First-principles data

Task: estimate the r2SCAN+rVV10 result for the mercury hafnium selenide HgHfSe$_2$ (R-3m).
Answer: unit cell volume (hexagonal axes, Z = 3) 321.2 Å³ and volume per atom 26.77 Å³

Q: What does PET-MAD-S 1.6 (machine-learned potential) give for the magnesium tin oxide MgSnO$_2$ (Pmm2)?
A: The conventional cell volume (16 atoms) is 288.1 Å³.

Task: estimate the r2SCAN result for the barium strontium zirconium oxide BaSrZr$_2$O$_6$ (P4/mmm).
Answer: volume of the conventional unit cell 145.9 Å³ and number of formula units Z 1

Task: estimate the r2SCAN result for IrAg3Cl6F2 (No. 12).
Answer: conventional cell volume 505.7 Å³ and number of atoms in the cell 24